Simulation summary

[DFT-PBEsol] SnSi2 (space group P3m1): unit cell volume = 293.9 Å³, number of atoms in the cell = 12
[DFT-HSE06] LaNdCu2O2Se2 (space group Pmma): conventional cell volume (16 atoms) = 287.5 Å³, volume per atom = 17.97 Å³
[r2SCAN+rVV10] Ba3Pd2As3 (space group Cmcm): cell volume (32 atoms) = 865.6 Å³
[DFT-r2SCAN] CoPd3Zr2Si4 (space group C222): unit cell volume (20 atoms) = 305.4 Å³
[PET-OMat-S (machine-learned potential)] K2AgFeF6 (space group Fm-3m): conventional cell volume = 661.3 Å³, number of atoms in the cell = 40
[DFT-HSE06] Ca2NiPtGa (space group Imm2): unit cell volume = 204.9 Å³, number of atoms in the cell = 10
[GFN1-xTB (tight binding)] GaAlP2 (space group Pmm2): conventional cell volume = 263.4 Å³, number of formula units Z = 3, volume per atom = 21.95 Å³
[DFT-r2SCAN] TaW4Mo (space group P-3m1): unit cell volume (Z = 1) = 96.78 Å³
[rVV10] KSnHI2 (space group P21/m): unit-cell volume (10 atoms) = 326.0 Å³, volume per atom = 32.60 Å³
[DFT-r2SCAN] HfSi2O3N2 (space group Cm): unit cell volume (32 atoms) = 404.8 Å³
[SOGGA] Ba2UMnS4O2 (space group I4/mmm): cell volume (20 atoms) = 419.2 Å³, volume per atom = 20.96 Å³
[r2SCAN+rVV10] Mg3BiSb (space group P3m1): cell volume V = 133.6 Å³, number of formula units Z = 1
[r2SCAN+rVV10] PbSnS2 (space group Amm2): volume of the conventional unit cell (Z = 2) = 197.9 Å³, volume per atom = 24.74 Å³
[DFT-PBE] rutile VO2 (space group P42/mnm): unit cell volume = 59.75 Å³, number of atoms in the cell = 6
[DFT-r2SCAN] ZnReO3 (space group R-3): unit cell volume (hexagonal axes) = 309.1 Å³, number of atoms in the cell = 30, volume per atom = 10.30 Å³
[r2SCAN+rVV10] CoNiF2Br2 (space group Pm): cell volume V = 109.9 Å³, number of formula units Z = 1
[PET-OMat (a learned potential that was trained on PBE), at its own relaxed structure and not DFT's] Sc5Sn3 (space group P63/mcm): conventional cell volume (16 atoms) = 377.1 Å³
[PET-OMATPES (a learned potential that was trained on r2SCAN), at its own relaxed structure and not DFT's] linnaeite (Co3S4): cell volume = 786.2 Å³, number of atoms in the cell = 56
[vdW-DF-cx] A15 V3Ge (space group Pm-3n): unit cell volume = 104.5 Å³, number of atoms in the cell = 8
[HISS] CaGaAsO (space group P63mc): volume of the unit cell = 150.6 Å³, number of formula units Z = 2, volume per atom = 18.82 Å³
[DFT-HSE06] TiNb2Ga3 (space group Cmmm): cell volume (Z = 2) = 191.8 Å³
[DFT (LDA)] NbMoAg2Al4 (space group P-4m2): unit cell volume = 123.7 Å³, number of atoms in the cell = 8, volume per atom = 15.46 Å³
[AM05] W2CoIr3 (space group R-3m) (remark: not the ground state): volume of the conventional unit cell (hexagonal axes) = 254.7 Å³, number of formula units Z = 3
[r2SCAN+U] delafossite YCuO2 (space group R-3m): unit cell volume (hexagonal axes) = 184.2 Å³, number of formula units Z = 3